- Na2CeYO4 in P2/m, #10: r²SCAN+U shifted to the HSE06 gap direct absorption edge (α = 1 μm⁻¹) 3.04 eV, calculated onset energy in excess of the band gap Eg 0.11 eV, direct absorption edge (α = 10 μm⁻¹) 6.51 eV, direct absorption coefficient at 589 nm 0.00 per μm, theoretical maximum power conversion efficiency of a 0.5 μm thick solar cell from direct absorption 4.1 %
- Rb3Ac2InO6 in C2/m: r²SCAN shifted to the HSE06 gap direct absorption edge (α = 1 μm⁻¹) 4.13 eV, calculated onset energy in excess of the band gap Eg 0.55 eV, direct absorption edge (α = 10 μm⁻¹) 4.91 eV, direct absorption coefficient at 589 nm 0.00 per μm, theoretical maximum power conversion efficiency of a 0.5 μm thick solar cell from direct absorption 0.0 %
- La4FeGa3O12 in P-1, #2: r²SCAN+U shifted to the HSE06 gap direct absorption edge (α = 1 μm⁻¹) 4.03 eV, calculated onset energy in excess of the band gap Eg 0.24 eV, direct absorption edge (α = 10 μm⁻¹) 4.64 eV, direct absorption coefficient at 589 nm 0.00 per μm, theoretical maximum power conversion efficiency of a 0.5 μm thick solar cell from direct absorption 0.0 %
- FeV6Sb3O24 in R3: r²SCAN+U shifted to the HSE06 gap direct absorption edge (α = 1 μm⁻¹) 3.90 eV, calculated onset energy in excess of the band gap Eg 0.18 eV, direct absorption edge (α = 10 μm⁻¹) 4.40 eV, direct absorption coefficient at 589 nm 0.00 per μm, theoretical maximum power conversion efficiency of a 0.5 μm thick solar cell from direct absorption 0.1 %
- MgV2(PO4)2(OH)2 in P-1, #2: r²SCAN+U shifted to the HSE06 gap direct absorption edge (α = 1 μm⁻¹) 3.29 eV, calculated onset energy in excess of the band gap Eg 0.05 eV, direct absorption edge (α = 10 μm⁻¹) 5.32 eV, direct absorption coefficient at 589 nm 0.00 per μm, theoretical maximum power conversion efficiency of a 0.5 μm thick solar cell from direct absorption 1.0 %
- Mg2VN3 in Cmc21: r²SCAN shifted to the HSE06 gap direct absorption edge (α = 1 μm⁻¹) 3.44 eV, calculated onset energy in excess of the band gap Eg 0.38 eV, direct absorption edge (α = 10 μm⁻¹) 3.75 eV, direct absorption coefficient at 589 nm 0.00 per μm, theoretical maximum power conversion efficiency of a 0.5 μm thick solar cell from direct absorption 1.2 %
- Na2Hf(PO4)2 in P-3: r²SCAN shifted to the HSE06 gap direct absorption edge (α = 1 μm⁻¹) 7.02 eV, calculated onset energy in excess of the band gap Eg 0.10 eV, direct absorption edge (α = 10 μm⁻¹) 7.09 eV, direct absorption coefficient at 589 nm 0.00 per μm, theoretical maximum power conversion efficiency of a 0.5 μm thick solar cell from direct absorption 0.0 %
- Sn2OF2 in P42/nmc, #137: r²SCAN shifted to the HSE06 gap direct absorption edge (α = 1 μm⁻¹) 3.61 eV, calculated onset energy in excess of the band gap Eg 0.53 eV, direct absorption edge (α = 10 μm⁻¹) 3.79 eV, direct absorption coefficient at 589 nm 0.00 per μm, theoretical maximum power conversion efficiency of a 0.5 μm thick solar cell from direct absorption 1.1 %